Simulation summary

With r²SCAN, we obtain for monoclinic Mg<sub>2</sub>V<sub>3</sub>S<sub>5</sub> (space group C2/m, monoclinic) a unit cell volume (40 atoms) of 664.4 Å³.
Calculations on rhombohedral SbInF<sub>6</sub> (space group R-3, rhombohedral) with PET-MAD-S 1.6 (machine-learned potential) yield a unit cell volume (hexagonal axes) of 382.1 Å³ and a number of formula units Z of 3.